{"compound": "BaCu2Si2", "space_group": "I4/mmm, #139", "method": "r2SCAN meta-GGA", "unit cell volume (10 atoms) [Å³]": 188.5}
{"compound": "PdSc7W12O48", "space_group": "P1", "method": "r2SCAN meta-GGA", "volume of the unit cell (68 atoms) [Å³]": 1236}
{"compound": "MnPdBe2", "space_group": "Fm-3m, #225", "method": "r2SCAN meta-GGA", "conventional cell volume [Å³]": 176.2, "number of formula units Z": 4}
{"compound": "CoAsO4", "space_group": "P3_121, #152", "method": "HSE06 hybrid DFT", "cell volume [Å³]": 268.2, "number of formula units Z": 3, "volume per atom [Å³]": 14.90}
{"compound": "K2PbSnCl6", "space_group": "P4/mmm, #123", "method": "r2SCAN meta-GGA", "unit cell volume [Å³]": 348.7, "number of atoms in the cell": 10, "volume per atom [Å³]": 34.87}
{"compound": "La7GeP5", "space_group": "Cmcm, #63", "method": "r2SCAN+rVV10", "cell volume V [Å³]": 1505, "number of formula units Z": 4}
{"compound": "CsRb3Mg2V2F12", "space_group": "P6_3/mmc, #194", "method": "r2SCAN+U", "unit cell volume [Å³]": 629.6, "number of atoms in the cell": 40}
{"compound": "Sn2WMo2S10", "space_group": "Cm", "method": "HSE06+D3", "unit cell volume (30 atoms) [Å³]": 600.5}